| formula | space group | method | result |
|---|---|---|---|
| NaO (sodium peroxide) | Immm | CHGNet 0.3.0 (machine-learned potential) | cell volume (8 atoms) 107.2 Å³ |
| Ba<sub>2</sub>AuCu | R3m | PBEsol | unit cell volume (hexagonal axes, Z = 3) 432.5 Å³ |
| CaLaIrIn | Amm2 | BLYP | volume of the conventional unit cell (8 atoms) 227.3 Å³ |
| CuBi | Pmma | SCAN+rVV10 | unit cell volume (8 atoms) 169.0 Å³ |
| TaFeP<sub>2</sub> | Pnma | r²SCAN | conventional cell volume 221.8 Å³; number of formula units Z 4; volume per atom 13.86 Å³ |
| Ga<sub>4</sub>Te<sub>3</sub>Se | P3m1 | PET-OMat-S+D3(BJ) (machine-learned potential) | volume of the conventional unit cell 228.6 Å³; number of formula units Z 1 |
| La<sub>2</sub>Au<sub>3</sub>Al<sub>4</sub>Ge | P-4m2 | HSE06 | unit-cell volume (10 atoms) 206.5 Å³; volume per atom 20.65 Å³ |
| Cu<sub>2</sub>ZnGeTe<sub>4</sub> | Aem2 | MACE-MPA-0 (machine-learned potential) | unit cell volume 918.8 Å³; number of atoms in the cell 32; volume per atom 28.71 Å³ |
| Pd<sub>2</sub>In<sub>7</sub>Sn<sub>3</sub> | P3m1 | PBEsol | volume of the conventional unit cell 297.5 Å³; number of atoms in the cell 12; volume per atom 24.79 Å³ |
| LiNbO3-type ZnGeO3 | R3c | PBEsol | conventional cell volume (hexagonal axes) 286.6 Å³; number of formula units Z 6 |
| LaAuGa<sub>2</sub> | R-3m | vdW-DF2 | volume of the unit cell (hexagonal axes) 298.0 Å³; number of atoms in the cell 12 |
| GaSb<sub>3</sub>Se<sub>3</sub>Te<sub>3</sub> | Cm | PBE+D3(BJ) | cell volume (20 atoms) 549.0 Å³ |
| FeNiB<sub>2</sub> | Pmn2<sub>1</sub> | LDA | cell volume V 60.20 Å³; number of atoms in the cell 8 |
| CuCr<sub>2</sub>Se<sub>3</sub>Cl | R-3m | r²SCAN | unit cell volume (hexagonal axes, 42 atoms) 868.6 Å³; volume per atom 20.68 Å³ |
| Pb<sub>4</sub>ScTa<sub>3</sub>O<sub>13</sub> | R3m | r²SCAN | cell volume (hexagonal axes, 63 atoms) 900.9 Å³ |
| CsAgHgSe<sub>2</sub> | I-4m2 | rMS-RPBEl | cell volume V 311.4 Å³; number of atoms in the cell 10 |